DFT results

HSE06 hybrid DFT run on Ba₃TiO₅ (I4/mcm), Ti 2p3/2 core level finished: binding energy from the valence band top = 455.01 eV
HSE06 hybrid DFT run on CaMoO4 (C2/m), O 1s core level finished: binding energy from the valence band top = 526.61 eV
HSE06 hybrid DFT run on Ag₂CO₃ (P2₁/m), Ag 3d5/2 core level finished: binding energy from the valence band top = 365.07 eV
HSE06 hybrid DFT run on AgMg₂GaTe₄ (I4̄2m), Ag 3d5/2 core level finished: binding energy from the valence band top = 365.23 eV
HSE06 hybrid DFT run on ZrO2 (P42/nmc), O 1s core level finished: binding energy from the valence band top = 526.21 eV
r2SCAN meta-GGA run on CuBS₂ (I4̄2d), B 1s core level, reference: ZrB2, in space group 191 finished: binding energy from the valence band top = 190.15 eV, binding energy shift = 2.25 eV, initial state part of the shift = 1.92 eV, screening part of the shift = 0.33 eV
HSE06 hybrid DFT run on InAlP₂ (I4̄2d), In 3d5/2 core level finished: binding energy from the valence band top = 440.89 eV
r²SCAN+U run on ScCrO₃ (Pnma), O 1s core level finished: binding energy from the valence band top = 528.87 eV
r2SCAN meta-GGA run on Sr₄Hf₃O₁₀ (I4/mmm), Hf 4f core level, reference: hafnium, in space group 194 finished: binding energy from the valence band top = 13.50 eV, binding energy shift = -0.70 eV, initial state part of the shift = -2.77 eV, screening part of the shift = 2.07 eV
HSE06 hybrid DFT run on zinc-blende AlSb, Sb 3d5/2 core level finished: binding energy from the valence band top = 524.57 eV
HSE06 hybrid DFT run on Ag₂O₃ (Fdd2), O 1s core level finished: binding energy from the valence band top = 526.34 eV
r2SCAN meta-GGA run on MgCd₃Te₄ (P4̄3m), Cd 3d core level, reference: cadmium, in space group 194 finished: binding energy from the valence band top = 404.51 eV, binding energy shift = -0.69 eV, initial state part of the shift = -1.55 eV, screening part of the shift = 0.86 eV
HSE06 hybrid DFT run on K₃TaF₈ (P6₃mc), F 1s core level finished: binding energy from the valence band top = 681.19 eV
r2SCAN meta-GGA run on Cu₂AlBS₄ (I4̄), Cu 2p core level, reference: copper, in space group 225 finished: binding energy from the valence band top = 932.40 eV, binding energy shift = -0.30 eV, initial state part of the shift = -1.39 eV, screening part of the shift = 1.09 eV